DFT results

GGA-PBEsol run on MgHg2TeSSe in P21 finished: volume of the conventional unit cell (Z = 2) = 341.6 Å³
GGA-PBE run on Cs2Te in P63/mmc finished: cell volume = 304.2 Å³, number of formula units Z = 2, volume per atom = 50.70 Å³
GGA-PBEsol run on MgY2HfO6 in R3 finished: conventional cell volume (hexagonal axes, 30 atoms) = 375.0 Å³
rev-vdW-DF2 run on CeSnO4 in P4/mmm finished: conventional cell volume = 76.99 Å³, number of atoms in the cell = 6
r²SCAN run on Fe6ZnAl in Amm2 finished: cell volume V (Z = 2) = 195.0 Å³
SevenNet-0 (machine-learned potential) run on YScCu2O2Se2 in P4mm finished: unit cell volume = 126.2 Å³, number of atoms in the cell = 8
DFT-LDA run on YGaN2 in R-3m finished: unit cell volume (hexagonal axes, 12 atoms) = 138.0 Å³, volume per atom = 11.50 Å³
GGA-PBEsol run on LaCuZn2Ge in Fmm2 finished: cell volume V (Z = 4) = 364.4 Å³, volume per atom = 18.22 Å³
PET-OMAD-S (machine-learned potential) run on Ca2SnSe2S in Imm2 finished: unit cell volume (Z = 2) = 298.9 Å³
r²SCAN run on Ba2CuSe in Cmcm finished: unit cell volume = 575.4 Å³, number of atoms in the cell = 16
vdW-DF-cx run on Sr4V2O4(Se2O5)(SeO3)4 in Fdd2 finished: unit cell volume (264 atoms) = 3865 Å³, volume per atom = 14.64 Å³
MACE-MPA-0+D3(BJ) (machine-learned potential) run on gray Se finished: unit cell volume = 86.16 Å³, number of atoms in the cell = 3
r²SCAN+U run on Pb2ZnMoO6 in R3 finished: cell volume (hexagonal axes, 30 atoms) = 392.7 Å³
PET-MAD-S 1.6 (machine-learned potential) run on Ga5N2As3 in R3m finished: unit cell volume (hexagonal axes, 30 atoms) = 536.4 Å³
SevenNet-l3i5 (machine-learned potential) run on Ru2Ni6GeSi3 in Pm finished: volume of the conventional unit cell = 143.8 Å³, number of formula units Z = 1, volume per atom = 11.99 Å³
GGA-PBEsol run on Ti3MoN4 in C2/m finished: conventional cell volume (16 atoms) = 150.9 Å³, volume per atom = 9.429 Å³
GGA-PBE run on ordered In1.5Ga0.5O3 in R3 finished: unit-cell volume (hexagonal axes, 30 atoms) = 371.1 Å³
r²SCAN+rVV10 run on BeCN2 in Pmmn finished: volume of the unit cell = 71.44 Å³, number of atoms in the cell = 8
r²SCAN run on CaSiO2 in P-1 finished: volume of the unit cell = 1090 Å³, number of atoms in the cell = 80
r²SCAN run on Ba2YCu3O8 in P4/mmm finished: unit cell volume (14 atoms) = 172.0 Å³
r²SCAN+rVV10 run on LiRh in P-6m2 finished: volume of the conventional unit cell (2 atoms) = 26.03 Å³, volume per atom = 13.01 Å³
r²SCAN run on Ba4Ta2O9 in P63/m finished: unit-cell volume = 531.8 Å³, number of atoms in the cell = 30
GGA-PBEsol run on ordered MgHf0.5Zr0.5RhGa in Fmm2 finished: cell volume V (64 atoms) = 1094 Å³, volume per atom = 17.10 Å³
r²SCAN+rVV10 run on beta-Ga2O3 finished: conventional cell volume = 208.4 Å³, number of atoms in the cell = 20